DFT results

crystal, space group, method, mean atomic volume [A^3/atom]
cubic CaYPt₄, No. 216, r2SCAN, 18.6
triclinic Cd₂MgZn₃O₆, No. 1, r2SCAN+D3(BJ), 13.0